Computed values

Task: estimate the PBEsol+DMFT result for hexagonal Ir₃Ni in P6̄m2.
Answer: electronic heat capacity coefficient γ 16.332 mJ/(mol K²)

Task: estimate the PBEsol+DMFT result for monoclinic Sn₂TiSe₄Te₂ in C2/m (P = 1.5 GPa).
Answer: electronic heat capacity coefficient γ 7.848 mJ/(mol K²)

Q: What does PBEsol+DMFT give for orthorhombic MnSiGe in Fmm2?
A: The electronic heat capacity coefficient γ is 35.58 mJ/(mol K²).

Q: What does PBEsol+DMFT give for orthorhombic Ti₂FeCoNi₂GaAl in Pmm2 (superlattice with 1/1 periodicity)?
A: The electronic heat capacity coefficient γ is 23.104 mJ/(mol K²).

Task: estimate the PBEsol+DMFT result for Ti4GeC2P in P-6m2 (-1% uniaxial strain along [11-20]).
Answer: electronic heat capacity coefficient γ 7.144 mJ/(mol K²)

Q: What does PBEsol+DMFT give for monoclinic Pd₃Ag₂AuO₆ in P2/m?
A: The electronic heat capacity coefficient γ is 18.73 mJ/(mol K²).

Q: What does PBEsol+DMFT give for hexagonal Ti₄GeC₂S in P6̄m2 (using the Hf₄GeC₂S cell parameters)?
A: The electronic heat capacity coefficient γ is 12.408 mJ/(mol K²).

Task: estimate the PBEsol+DMFT result for orthorhombic Fe₃MnB₂ in Fmm2.
Answer: electronic heat capacity coefficient γ 86.52 mJ/(mol K²)

Task: estimate the PBEsol+DMFT result for tetragonal Ta₂Ti in I4/mmm.
Answer: electronic heat capacity coefficient γ 15.636 mJ/(mol K²)

Task: estimate the PBEsol+DMFT result for cubic TiCo₅ in F4̄3m.
Answer: electronic heat capacity coefficient γ 76.80 mJ/(mol K²)

Q: What does PBEsol+DMFT give for tetragonal Ti₂WIn in P4/mmm?
A: The electronic heat capacity coefficient γ is 6.916 mJ/(mol K²).

Task: estimate the PBEsol+DMFT result for Hf2VS2Se4 in P-3m1 (+0.8% uniaxial strain along [0001]).
Answer: electronic heat capacity coefficient γ 28.683 mJ/(mol K²)